Within DFT-r2SCAN, GdNiO3 in #167 is found to have a net magnetic moment of 8.0 μB per formula unit.

(H3O)MgZr2(HSO4)(SO4)5·3H2O in P1 was studied in r²SCAN+rVV10, where its net magnetic moment equals 0.00 μB per formula unit.

K3BP2 in C2/c was studied in DFT-r2SCAN, where its net magnetic moment equals 0.00 μB per formula unit.

TiP2Se2S4 in Fdd2 was studied in r²SCAN+rVV10, where its net magnetic moment equals 0.00 μB per formula unit.

Within DFT-r2SCAN, MgTi3N4 in #139 is found to have a net magnetic moment of 0.00 μB per formula unit.

Within DFT-r2SCAN, Ti3B6H in R3 is found to have a net magnetic moment of 0.00 μB per formula unit.

Within DFT-HSE06, Mg3ZnO4 in #221 is found to have a net magnetic moment of 0.00 μB per formula unit.

CaZn2Sb2 in P-3m1 was studied in DFT-r2SCAN, where its net magnetic moment equals 0.00 μB per formula unit.

V3Mn5Si16 in Fmmm was studied in DFT-r2SCAN, where its net magnetic moment equals 2.00 μB per formula unit.

Within DFT-r2SCAN, Ti3NbFe in C2/m is found to have a net magnetic moment of 0.00 μB per formula unit.

Within DFT-r2SCAN, FePt4Pd4 in #139 is found to have a net magnetic moment of 6.52 μB per formula unit.

Within r²SCAN+rVV10, K2PdF5 in #63 is found to have a net magnetic moment of 0.00 μB per formula unit.

Within r²SCAN+D3(BJ), Gd2In2Se5S in Cm (remark: another spin order may be lower) is found to have a net magnetic moment of 14.0 μB per formula unit.

Pt2CdSb in Fm-3m was studied in r²SCAN+rVV10, where its net magnetic moment equals 0.00 μB per formula unit.

NiMnS2 in R-3m was studied in DFT-r2SCAN, where its net magnetic moment equals 5.0 μB per formula unit.

Within r²SCAN+rVV10, Ag3Cr(NH3)6(CN)6·2H2O in #2 is found to have a net magnetic moment of 3.00 μB per formula unit.

RbAsCl4 in P-1 was studied in r²SCAN+rVV10, where its net magnetic moment equals 0.00 μB per formula unit.

Cr2O3 in #167 was studied in B3LYP (remark: in its own antiferromagnetic order), where its net magnetic moment equals 0.00 μB per formula unit.

La4FeSb2S10 in #57 was studied in revPBE, where its net magnetic moment equals 4.00 μB per formula unit.

Within DFT-r2SCAN, Na2Mg2(SO4)3 in #198 is found to have a net magnetic moment of 0.00 μB per formula unit.

Within DFT-HSE06, Rb2LiCrI6 in #164 (remark: other calculations of this phase find no net moment) is found to have a net magnetic moment of 3.0 μB per formula unit.

Within DFT-r2SCAN, La2Pd9Ga8 in R-3m is found to have a net magnetic moment of 0.00 μB per formula unit.

Co4AgFe in Pmm2 was studied in DFT-HSE06 (remark: another spin order may be lower), where its net magnetic moment equals 10.74 μB per formula unit.

Cs5Te3 in #87 was studied in r²SCAN+rVV10, where its net magnetic moment equals 0.00 μB per formula unit.

Os2Ir3 in #166 was studied in DFT-r2SCAN, where its net magnetic moment equals 0.00 μB per formula unit.

Mn2Fe4Ge2C in #69 was studied in DFT-r2SCAN, where its net magnetic moment equals 0.00 μB per formula unit.

Within r²SCAN+rVV10, InGeTe3 in #148 is found to have a net magnetic moment of 0.00 μB per formula unit.

SrW5Si3 in #51 was studied in DFT-r2SCAN (remark: the magnetic order is undecided), where its net magnetic moment equals 0.10 μB per formula unit.

Within DFT-r2SCAN, WReO6 in Fm-3m is found to have a net magnetic moment of 0.00 μB per formula unit.

C16H24F4CuN2 in #5 was studied in rVV10 (remark: another spin order may be lower), where its net magnetic moment equals 1.00 μB per formula unit.

Within DFT-PBEsol, CoNi4Fe3 in #139 (remark: doubtful) is found to have a net magnetic moment of 11.96 μB per formula unit.

GaTaO4 in #12 was studied in DFT-HSE06, where its net magnetic moment equals 0.00 μB per formula unit.